DFT results

When sodium metatantalate (NaTaO3) (Pnma) is calculated with PBEsol, the volume of the conventional unit cell (Z = 4) is 258.1 Å³.

We ran r²SCAN on LiHf3N4 (I4/mmm) and found that its cell volume (16 atoms) is 177.9 Å³.

When Sc4HfTiN6 (C2) is calculated with r²SCAN, the volume of the conventional unit cell (24 atoms) is 265.0 Å³ and the volume per atom is 11.04 Å³.

When TiSe (P63/mmc) is calculated with rev-vdW-DF2, the unit cell volume (4 atoms) is 68.05 Å³.

We ran r²SCAN on UNpSe5 (P42mc) and found that its unit cell volume (Z = 2) is 328.2 Å³.

When KPtP (Pnma) is calculated with PBEsol, the unit cell volume is 264.7 Å³ and the number of formula units Z is 4.

When AgAl2O3Cl (Cm) is calculated with PBEsol, the unit cell volume (Z = 2) is 202.0 Å³.

We ran r2SCAN+U on Fe2SiO4F (C2/c) and found that its cell volume (32 atoms) is 377.3 Å³ and its volume per atom is 11.79 Å³.

We ran PBEsol on LaAgZnAl2 (I-4m2) and found that its conventional cell volume is 202.8 Å³ and its number of atoms in the cell is 10.

When MnFeAl (P4/nmm) is calculated with r²SCAN (remark: doubtful: it relaxed to a cell whose proportions differ from the given one's by over 8%), the cell volume V is 74.60 Å³ and the number of formula units Z is 2.

We ran mBEEF on Mg2HgZnTeSe3 (Pmm2) and found that its volume of the conventional unit cell is 222.8 Å³ and its number of atoms in the cell is 8.

We ran r2SCAN+rVV10 on LiMoO3(OH)·H2O (P21) and found that its unit-cell volume (Z = 2) is 183.8 Å³.

We ran r²SCAN on Cu3Si3B2 (P-1) and found that its cell volume V is 1048 Å³ and its number of formula units Z is 10.

When Ga2O3 (P3121) is calculated with PBE, the cell volume is 210.5 Å³, the number of atoms in the cell is 15 and the volume per atom is 14.04 Å³.

When gallium monoarsenide (GaAs) is calculated with GFN1-xTB (tight binding), the unit cell volume is 192.6 Å³, the number of atoms in the cell is 8 and the volume per atom is 24.08 Å³.

We ran PBE on LiHS (Pmc21) and found that its conventional cell volume (12 atoms) is 192.1 Å³ and its volume per atom is 16.01 Å³.

We ran r2SCAN+rVV10 on Tl2ZnSiSe4 (I-42m) and found that its volume of the conventional unit cell (Z = 2) is 407.5 Å³.

When Ga4Al3P2As5 (R3m) is calculated with GFN1-xTB (tight binding), the volume of the conventional unit cell (hexagonal axes, 42 atoms) is 952.7 Å³.

We ran HSE06 on Mo2AlC (R-3m) and found that its unit cell volume (hexagonal axes) is 157.6 Å³ and its number of atoms in the cell is 12.

We ran vdW-DF-C09 on C15 ZrMo2 and found that its unit cell volume is 429.7 Å³, its number of formula units Z is 8 and its volume per atom is 17.90 Å³.

We ran r²SCAN on K2NaAlN2 (Ibam) and found that its unit cell volume (24 atoms) is 384.7 Å³.

When MgCd2ZnTe4 (R3m) is calculated with HSE03, the cell volume (hexagonal axes) is 802.9 Å³ and the number of atoms in the cell is 24.

We ran PBE on Hf4NbN5 (I4/mmm) and found that its volume of the conventional unit cell is 229.3 Å³ and its number of atoms in the cell is 20.

When TlLiNiF4 (I4mm) is calculated with PET-OMat-S (machine-learned potential), the volume of the conventional unit cell is 229.6 Å³ and the number of formula units Z is 2.

When tetragonal perovskite potassium metaniobate is calculated with LDA, the volume of the conventional unit cell is 62.23 Å³ and the number of atoms in the cell is 5.

We ran PBEsol on CsReN2F2 (C2/c) and found that its volume of the conventional unit cell is 449.8 Å³ and its number of atoms in the cell is 24.

When wurtzite-derived Zn2PN3 is calculated with r²SCAN, the volume of the conventional unit cell is 250.6 Å³ and the number of formula units Z is 4.

We ran mBEEF on SnSi4C5 (I-4m2) and found that its unit cell volume is 225.2 Å³ and its number of atoms in the cell is 20.

When Ti9N (C2/m) is calculated with r²SCAN, the volume of the unit cell (20 atoms) is 319.8 Å³ and the volume per atom is 15.99 Å³.

When InAl4BAs6 (P3m1) is calculated with PBEsol, the volume of the unit cell (Z = 1) is 266.1 Å³.

When C2P4O4Se3 (C2/c) is calculated with r2SCAN+D3(BJ), the unit cell volume (52 atoms) is 1006 Å³.

We ran r²SCAN on HfZr2Si4Se (I-4m2) and found that its unit cell volume is 560.0 Å³ and its number of formula units Z is 4.